Simulation summary

| formula | symmetry | functional | interband ε2 (0.5 eV) | interband ε2 (0.75 eV) | interband ε2 (1 eV) | interband ε2 (1.25 eV) | interband ε2 (1.5 eV) | interband ε2 (2 eV) |
|---|---|---|---|---|---|---|---|---|
| CaCuAu4Ga2 | #166 | r²SCAN | 66 | 36 | 31 | 27 | 22 | 15 |